Computed values

| formula | symmetry | method | result |
|---|---|---|---|
| HgIn2Se4 | I-4 | r2SCAN+rVV10 | elastic constant C$_{11}$ 44.8 GPa; elastic constant C$_{12}$ 26.4 GPa; elastic constant C$_{13}$ 28.7 GPa; elastic constant C$_{33}$ 47.4 GPa; elastic constant C$_{44}$ 23.8 GPa; elastic constant C$_{66}$ 23.0 GPa |
| titanium beryllide (TiBe$_{12}$) | I4/mmm | r²SCAN | elastic constant C$_{11}$ 370 GPa; elastic constant C$_{12}$ -5.8 GPa; elastic constant C$_{13}$ 31.3 GPa; elastic constant C$_{33}$ 308 GPa; elastic constant C$_{44}$ 138 GPa; elastic constant C$_{66}$ 123 GPa |
| IrSbTe | P2$_{1}$3 | r²SCAN | elastic constant C$_{11}$ 279 GPa; elastic constant C$_{12}$ 60.9 GPa; elastic constant C$_{44}$ 77.1 GPa |
| Ba$_{3}$Ga$_{4}$O$_{9}$ | P$\bar{1}$ | r²SCAN | elastic constant C$_{45}$ 0.2 GPa; elastic constant C$_{46}$ -1.4 GPa; elastic constant C$_{56}$ 7.3 GPa |
| KSnF3 | P-1 | r²SCAN | elastic constant C$_{24}$ 0.7 GPa; elastic constant C$_{25}$ 1.5 GPa; elastic constant C$_{26}$ -1.3 GPa; elastic constant C$_{34}$ -1.3 GPa; elastic constant C$_{35}$ 0.8 GPa; elastic constant C$_{36}$ 0.8 GPa |
| high-pressure clinoenstatite (MgSiO3) | C2/c | r²SCAN | elastic constant C$_{46}$ 21.4 GPa |
| barium hexafluoroarsenate (Ba(AsF$_{6}$)$_{2}$) | P$\bar{1}$ | r2SCAN+rVV10 | elastic constant C$_{11}$ 56.5 GPa; elastic constant C$_{12}$ 14.6 GPa; elastic constant C$_{13}$ 11.7 GPa; elastic constant C$_{22}$ 53.1 GPa; elastic constant C$_{23}$ 15.0 GPa; elastic constant C$_{33}$ 39.4 GPa |
| Ag$_{3}$P$_{2}$O$_{7}$ | Imma | r²SCAN | elastic constant C$_{44}$ 23.8 GPa; elastic constant C$_{55}$ 24.3 GPa; elastic constant C$_{66}$ 23.8 GPa |
| Zr$_{3}$Ni$_{3}$Sb$_{4}$ | I$\bar{4}$3d | r²SCAN | elastic constant C$_{11}$ 229 GPa; elastic constant C$_{12}$ 78.0 GPa; elastic constant C$_{44}$ 64.9 GPa |
| C$_{7}$H$_{7}$N$_{2}$NdO$_{8}$ | P$\bar{1}$ | r2SCAN+rVV10 | elastic constant C$_{11}$ 39.1 GPa; elastic constant C$_{12}$ 26.7 GPa; elastic constant C$_{13}$ 23.7 GPa; elastic constant C$_{22}$ 57.9 GPa; elastic constant C$_{23}$ 25.9 GPa; elastic constant C$_{33}$ 73.0 GPa |
| lutetium metaphosphate | Cc, #9 | r²SCAN | elastic constant C$_{11}$ 107 GPa; elastic constant C$_{12}$ 22.7 GPa; elastic constant C$_{13}$ 13.3 GPa; elastic constant C$_{22}$ 77.9 GPa; elastic constant C$_{23}$ 25.9 GPa; elastic constant C$_{33}$ 59.9 GPa |
| Sc3NiGa3Si2 | P-62m | r²SCAN | elastic constant C$_{11}$ 176 GPa; elastic constant C$_{12}$ 77.9 GPa; elastic constant C$_{13}$ 69.4 GPa; elastic constant C$_{33}$ 203 GPa; elastic constant C$_{44}$ 98.5 GPa |
| Y$_{5}$Sc$_{4}$Al$_{4}$ | C2/m | r²SCAN | elastic constant C$_{44}$ 48.3 GPa; elastic constant C$_{55}$ 21.1 GPa; elastic constant C$_{66}$ 49.0 GPa; elastic constant C$_{15}$ 8.1 GPa; elastic constant C$_{25}$ -7.8 GPa; elastic constant C$_{35}$ 7.9 GPa |
| ζ-CoZn$_{13}$ | - | r²SCAN | elastic constant C$_{44}$ 54.8 GPa; elastic constant C$_{55}$ 50.3 GPa; elastic constant C$_{66}$ 70.4 GPa; elastic constant C$_{15}$ -5.6 GPa; elastic constant C$_{25}$ -2.7 GPa; elastic constant C$_{35}$ 5.3 GPa |
| hexagonal zirconium ruthenium phosphide | - | r²SCAN | elastic constant C$_{11}$ 351 GPa; elastic constant C$_{12}$ 150 GPa; elastic constant C$_{13}$ 171 GPa; elastic constant C$_{33}$ 328 GPa; elastic constant C$_{44}$ 99.4 GPa |
| NiGa2GeO6 | C2/c | r2SCAN+U | elastic constant C$_{46}$ 16.9 GPa |
| Ca2Pd3 | Immm | r²SCAN | elastic constant C$_{11}$ 149 GPa; elastic constant C$_{12}$ 86.4 GPa; elastic constant C$_{13}$ 34.3 GPa; elastic constant C$_{22}$ 141 GPa; elastic constant C$_{23}$ 45.9 GPa; elastic constant C$_{33}$ 113 GPa |
| Cu$_{3}$Ag | P2$_{1}$/m | r²SCAN | elastic constant C$_{11}$ 151 GPa; elastic constant C$_{12}$ 121 GPa; elastic constant C$_{13}$ 140 GPa; elastic constant C$_{22}$ 200 GPa; elastic constant C$_{23}$ 117 GPa; elastic constant C$_{33}$ 147 GPa |
| C$_{6}$H$_{16}$O$_{4}$SSn | P$\bar{1}$ | r2SCAN+rVV10 | elastic constant C$_{45}$ -0.7 GPa; elastic constant C$_{46}$ 1.7 GPa; elastic constant C$_{56}$ 0.0 GPa |
| SrAg(SO$_{4}$)$_{2}$ | P$\bar{1}$ | r²SCAN | elastic constant C$_{11}$ 126 GPa; elastic constant C$_{12}$ 46.6 GPa; elastic constant C$_{13}$ 45.1 GPa; elastic constant C$_{22}$ 84.0 GPa; elastic constant C$_{23}$ 40.2 GPa; elastic constant C$_{33}$ 70.8 GPa |
| C$_{16}$H$_{14}$CdN$_{4}$O$_{2}$Se$_{2}$ | P2$_{1}$/c | r2SCAN+rVV10 | elastic constant C$_{11}$ 31.9 GPa; elastic constant C$_{12}$ 7.2 GPa; elastic constant C$_{13}$ 14.1 GPa; elastic constant C$_{22}$ 11.7 GPa; elastic constant C$_{23}$ 8.0 GPa; elastic constant C$_{33}$ 15.1 GPa |
| Ni$_{2}$TaIn | Fm$\bar{3}$m | r²SCAN | elastic constant C$_{11}$ 238 GPa; elastic constant C$_{12}$ 172 GPa; elastic constant C$_{44}$ 98.4 GPa |
| Ca3HfZr2As6 | C2/m | r²SCAN | elastic constant C$_{44}$ 63.4 GPa; elastic constant C$_{55}$ 63.0 GPa; elastic constant C$_{66}$ 54.1 GPa; elastic constant C$_{15}$ -19.6 GPa; elastic constant C$_{25}$ 19.6 GPa; elastic constant C$_{35}$ 0.1 GPa |
| HgCd3S4 | Pmn21 | r2SCAN+rVV10 and r2SCAN | elastic constant C$_{44}$ 13.0 GPa; elastic constant C$_{55}$ 13.0 GPa; elastic constant C$_{66}$ 14.2 GPa |